First-principles data

With r²SCAN+rVV10, we obtain for a (100)-oriented tetragonal dirubidium chromium tetrachloride surface (space group I4/mmm) (t_film = 9.9 Å) an electron work function of 3.23 eV.
With DFT (r2SCAN), we obtain for the (110) surface of LaYAgCu (space group F-43m) (7.6 Å film) an electron work function of 3.03 eV.
With DFT (r2SCAN), we obtain for a (101)-oriented tetragonal Sn3AgBa surface (space group I4mm) (Sn termination above Ag) an electron work function of 4.33 eV.
Calculations on a (110)-oriented tetragonal Sc5Se4 surface (space group I4/m) with DFT (r2SCAN) yield an electron work function of 3.02 eV.